Simulation summary

Hf3O (Cmmm, No. 65), (110) face
functional: r²SCAN
work function: 3.57 eV